FeCuLaBaO5 [Pmmm] / r²SCAN+U / formation energy -2.42 eV/atom
layered perovskite TiSr2O4 / r²SCAN / formation energy -3.35 eV/atom; vs experiment: formation enthalpy = -2309.2 kJ/mol (298 K)
La2B3N3 [P-62m] / r²SCAN / formation energy -0.84 eV/atom
antiperovskite Li3OBr [Pm-3m] / r²SCAN+rVV10 / formation energy -1.86 eV/atom
Sc3Co4As4 [Immm] / r²SCAN / formation energy -0.80 eV/atom
BePtSi3 [R3m] / r²SCAN / formation energy -0.15 eV/atom
ZnSn5O6 [P4mm] / AM05 (remark: doubtful: it includes the strain energy of another functional's geometry) / formation energy -1.21 eV/atom
Ni3Zr [P6_3/mmc] / r²SCAN / formation energy -0.42 eV/atom
Sn2MgSr3 [P2_1/m] / r²SCAN / formation energy -0.69 eV/atom
marcasite-type RuP2 [Pnnm] / r²SCAN / formation energy -0.69 eV/atom
Cs2CuAuBr6 [P4/mmm] / r²SCAN+rVV10 / formation energy -1.07 eV/atom
Tl3Sr [Pm-3m] / GGA-PBE / formation energy -0.25 eV/atom
TaTiB2 [P4/mmm] / MACE-MPA-0 (machine-learned potential) / formation energy -0.55 eV/atom
Na2MoTcO6 [I4/m] / r²SCAN / formation energy -2.02 eV/atom
bracewellite (CrO2H) / r²SCAN+U+rVV10 / formation energy -1.93 eV/atom; vs experiment: Cr2O3(H2O) (phase not stated): formation enthalpy = -358 kcal/mol (298 K)
ScGe2SbSe5 [P3m1], sheet, 1 layer / LDA (remark: doubtful: it includes the strain energy of another functional's geometry) / formation energy -0.60 eV/atom
ZrRb2O3 [C2/m] / r²SCAN+rVV10 / formation energy -2.64 eV/atom
ordered In0.5Al0.5Cl2 [Pnma] / r²SCAN+rVV10 / formation energy -1.61 eV/atom
CaC2-II [C2/c] / r²SCAN / formation energy -0.14 eV/atom; vs experiment: CaC2 (I4/mmm): formation enthalpy = -62.7 kJ/mol (298 K)
wurtz-kesterite SnZnLi2S4 / r²SCAN+rVV10 / formation energy -1.05 eV/atom
Sr2Pr5Pt7 [Pnma] / r²SCAN+rVV10 / formation energy -1.07 eV/atom
CuBi2CsS4 [R3m] / r²SCAN+rVV10 / formation energy -0.61 eV/atom
HgNaP [P6_3mc] / PBE+D3(BJ) (remark: doubtful: it includes the strain energy of another functional's geometry) / formation energy -0.18 eV/atom
Ba3Ge4 [C2/m] / r²SCAN / formation energy -0.65 eV/atom
CuK2Cl4 [I4/mmm] / r²SCAN / formation energy -1.61 eV/atom; vs experiment: CuK2Cl4 (phase not stated): formation enthalpy = -1104 kJ/mol (single crystal, 298.15 K)
InAuLi2 [F-43m] / GGA-PBE / formation energy -0.48 eV/atom
VCsOF3 [P4bm] / r²SCAN+rVV10 / formation energy -3.10 eV/atom
Al3LuSe6 [C2/m] / r²SCAN+rVV10 / formation energy -1.23 eV/atom
ULiKF8 [I-4] / r²SCAN+U / formation energy -3.33 eV/atom
Cu2BaS2 [I4/mmm] / PET-OMat-S (machine-learned potential) / formation energy -0.93 eV/atom
NaFe4Au3O12 [Cc] / r²SCAN / formation energy -1.04 eV/atom
Al3Pd2Ca [P6/mmm] / r²SCAN / formation energy -0.81 eV/atom